When Na2HPO3·5H2O (space group Pmn21) is calculated with r2SCAN+rVV10 (remark: without LO-TO splitting), the highest zone-center phonon is 3580 cm⁻¹.
When Ba3Sr2CaTe6 (space group C2/m, monoclinic) is calculated with r2SCAN+rVV10 (remark: without LO-TO splitting), the highest zone-center phonon is 163 cm⁻¹.
We ran HSE12s+SOC on InAuSb2 (space group Pmm2) (remark: doubtful: the cells may differ in a second way, such as a distortion that only some of them made, so their differences needn't come from the stated change; without LO-TO splitting) and found that its highest zone-center phonon is 141 cm⁻¹.
When Mn2OsSi (space group Pmmm, orthorhombic) is calculated with DFT (PBEsol) (remark: doubtful; without LO-TO splitting), the highest zone-center phonon is 373 cm⁻¹.